Simulation summary

| Formula | Space group | Theory | Result |
|---|---|---|---|
| Fe4(PO4)3 | Cc | HSE | calculated least direct gap 1.31 eV |
| Nb3Ti3Ge4 | C2, #5 | r²SCAN | lattice constant a 9.607 Å; lattice constant b 9.664 Å; lattice constant c 3.512 Å |
| Ga2PdIrBa | P4/nmm, #129 | r²SCAN | colour CIELAB (L*) 80; colour CIELAB (a*) -2; colour CIELAB (b*) 2; colour CIELAB (C*) 3 |
| Rh2Ni2Ti3 | C2/m, #12 | r²SCAN | field gradient Vzz (Ni) -1.26 ×10²¹ V/m²; field gradient's asymmetry (Ni) 0.82; quadrupole coupling size (Ni) 4.94 MHz; highest NQR line (Ni) 2.74 MHz; field gradient Vzz (Rh) -8.40 ×10²¹ V/m²; field gradient's asymmetry (Rh) 0.47 |